Computed values

When LiMgB2 (space group R3m) (spin-orbit: if heavy) is calculated with linear response in r2SCAN, the electron-phonon coupling λ is 0.62.
We ran r2SCAN with HSE06 band edges on the V_Cu defect in Cu2Al2TeSe3 (space group C2) (at the defect's most favorable μ limit) and found that its formation energy with Fermi level in mid gap is -0.14 eV.
When BeZnSn2As4 (space group I-42m) is calculated with DFT-HSE06, the electronic permittivity is 11.7, the refractive index is 3.42, the birefringence is 0.025, the reflectance below the gap is 0.300 and the electronic polarisability is 35.4 Å³ per formula unit.
We ran DFT-r2SCAN on Ti2ZnN (space group P63/mmc) and found that its resistivity at 300 K (a) is 28 μΩ cm and its resistivity at 300 K (c) is 62 μΩ cm.
When BiSn3S6 (space group P21/m) is calculated with r2SCAN+rVV10, the electrons per atom (filled shells, Bi 6s) is 2.0, the band centre from the Fermi level (filled shells, Bi 6s) is -10.86 eV, the electrons per atom (filled shells, Bi 6p) is 2.2, the electrons per atom (filled shells, Sn 5s) is 1.5, the band centre from the Fermi level (filled shells, Sn 5s) is -7.03 eV and the electrons per atom (filled shells, Sn 5p) is 1.8.
We ran r2SCAN+rVV10 shifted to the HSE06 gap on C15H14N2O2 (space group P-1) and found that its onset of direct absorption at 1 per μm is 4.55 eV, its calculated onset above band gap is 0.13 eV, its onset of direct absorption at 10 per μm is 4.73 eV, its direct absorption at 589 nm is 0.00 per μm and its efficiency of an ideal solar cell 0.5 μm thick by direct absorption is 0.0 %.
When SnSF2 (space group P3121) is calculated with r2SCAN+rVV10, the energy of formation is -1.72 eV/atom.
When Pa-3 SrN2O6(110) on P-4m2 InGaSb2(100) [zincblende (110)] is calculated with r2SCAN+rVV10 with HSE06 band edges, the valence offset (film less substrate) is -4.88 eV and the conduction offset (film less substrate) is 0.79 eV.
We ran DFT-r2SCAN on Bi2ZnO4 (space group C2/m) and found that its energy of formation is -1.32 eV/atom.
We ran DFT-r2SCAN on the (100) surface of BaAg2O2 (space group I41/amd) (ending in half a plane of Ag over BaAgO2, from the bulk band edges) and found that its surface ionization energy is 4.16 eV.
We ran DFT-HSE06 on a (20-1)-oriented Rb2Mn3O4 surface (space group C2/c) (O-terminated, with MnO beneath, from the bulk band edges) and found that its surface electron affinity is 1.12 eV.
When MnIn (space group P6/mmm) is calculated with optB86b-vdW, the net moment is 1.53 μB/atom.
We ran r2SCAN+rVV10 on KHgSnBr5 (space group C2/c) and found that its mean Bader charge (K) is 0.87 e, its mean Bader charge (Hg) is 0.71 e, its mean Bader charge (Sn) is 1.21 e and its mean Bader charge (Br) is -0.56 e.
We ran MACE-MPA-0 (machine-learned potential) on Ru4NiPdAl4 (space group Amm2) (-1% [001] uniaxial strain) and found that its energy relative to the unstrained cell is 0.585 meV/atom and its uniaxial stress, positive in tension is -1.390 GPa.
We ran r2SCAN+U on AgBiCuO4 (space group Imma) and found that its states at the Fermi level per eV per atom of its element (Ag 4d) is 0.26, its states at the Fermi level per eV per atom of its element (Bi 6s) is 0.002, its states at the Fermi level per eV per atom of its element (Bi 6p) is 0.001, its states at the Fermi level per eV per atom of its element (Cu 3d) is 0.013 and its states at the Fermi level per eV per atom of its element (O 2p) is 0.052.
When spinel Sn3N4 (space group Fd-3m) is calculated with DFT-PBEsol, the volume is 13.2 Å³/atom.
When chursinite (Hg3AsO4) is calculated with DFT-r2SCAN, the electrons per atom (filled shells, Hg 5d) is 9.9, the band centre from the valence band top (filled shells, Hg 5d) is -5.75 eV, the electrons per atom (filled shells, As 4s) is 0.5, the band centre from the valence band top (filled shells, As 4s) is -9.39 eV, the electrons per atom (filled shells, As 4p) is 1.2 and the band centre from the valence band top (filled shells, As 4p) is -5.36 eV.
We ran r2SCAN+rVV10 on Fdd2 Ba3P4(010) on Fd-3m Ge(110) and found that its work of separation is 1.12 J/m², its shortest distance across is 2.39 Å and its interface dipole is -1.79 eV.
We ran DFT-r2SCAN on awaruite (FeNi3) and found that its net moment is 1.33 μB/atom. As measured, it has a saturation moment per atom of 1.2 μB (Cu3Au type, 0 K, ordered state).
When BaPd2Si2 (space group Cmcm) is calculated with DFT-r2SCAN, the mean Bader basin volume (Ba) is 28.5 Å³, the mean Bader basin volume (Pd) is 21.5 Å³ and the mean Bader basin volume (Si) is 20.8 Å³.
We ran r2SCAN+rVV10 on HfS2 (space group R-3m) and found that its quadrupole coupling size (S) is 0.860 MHz and its highest NQR line (S) is 0.430 MHz.
We ran DFT-r2SCAN on Li2PuMo2O10 (space group P-1) and found that its energy above hull is 0.0 meV/atom, its cohesive energy is 5.44 eV/atom, its density is 4.49 g/cm³ and its formation energy with spin-orbit coupling is -2.390 eV/atom.
When Cl on O's site in HfGe2O6 (space group C2/c) (site 8f at 0.13 0.49 0.95) is calculated with r2SCAN with HSE06 band edges, the transition level above valence band (+1/-1) is 4.06 eV and the transition level below conduction band (+1/-1) is 1.90 eV.
We ran MACE-MPA-0+D3(BJ) (machine-learned potential) on Sr2ZnO3 (space group Pnma) and found that its energy of formation is -2.53 eV/atom.
When La2AgMnSe5 (space group Cmcm) is calculated with DFT-r2SCAN, the resistivity times mean free path along worst axis is 131 ×10⁻¹⁶ Ω m² and the spin polarisation of current is 60 %.
We ran HSE06 + spin-orbit coupling on the In0.125Al0.875N–AlN heterointerface, (0001) orientation, at the in-plane lattice constant of In0.125Al0.875N and found that its electron barrier from the first layer into the second is 0.784 eV, its calculated first layer's gap is 4.397 eV and its calculated second layer's gap is 5.252 eV.
When LiH3As2O7 (space group C2/m) is calculated with DFT-r2SCAN, the distance to the next valence band is 0.01 eV.
We ran DFT-r2SCAN on TlCrP2S7 (space group C2) and found that its mean Bader basin volume (Tl) is 32.9 Å³, its mean Bader basin volume (Cr) is 9.9 Å³, its mean Bader basin volume (P) is 10.2 Å³ and its mean Bader basin volume (S) is 28.2 Å³.
When Sb4Se3S3 (space group Pmc21) is calculated with HSE06 + spin-orbit coupling, the undoped Seebeck coefficient with scattering by density of states (900 K) is -731 μV/K.
We ran r2SCAN + spin-orbit coupling on Ag3PTe4 (space group Pmn21) (remark: The undoped crystal's own electrons and holes change the coefficient by 10 μV/K or more up to 10¹⁸ per cm³ at 300 K, up to 10¹⁹ at 600 K and up to 10²⁰ at 900 K, and the second set's often at heavier doping and lower temperature too. Those values hang on the gap, and on giving electrons and holes the same relaxation time. r2SCAN usually makes a gap too narrow. HSE06 gives these bands a gap of 0.52 eV) and found that its undoped conductivity over relaxation time (c, 300 K) is 0.055 ×10¹⁸ per Ω m s, its undoped conductivity over relaxation time (c, 600 K) is 0.41 ×10¹⁸ per Ω m s and its undoped conductivity over relaxation time (c, 900 K) is 1.3 ×10¹⁸ per Ω m s.
We ran DFT-r2SCAN on Ca2Pd(PO4)2 (space group C2/m) (remark: elastically unstable) and found that its density is 3.66 g/cm³.
We ran DFT-r2SCAN on Rb3TeF (space group Pm-3m) (remark: without LO-TO splitting) and found that its top optical phonon is 189 cm-1.